| compound | symmetry | method | unit cell volume [Å³] | number of formula units Z |
|---|---|---|---|---|
| Ag2Te2S | C2/m | r²SCAN+SOC | 547.8 | 4 |